Calculated properties

[PBEsol] Pt (I4/mmm): ab-plane ρ × λ = 4.075 10⁻¹⁶ Ω m², ρ0 × λ (∥ c) = 3.397 10⁻¹⁶ Ω m², energy relative to the face-centred cubic (fcc) structure = 10.23 meV per atom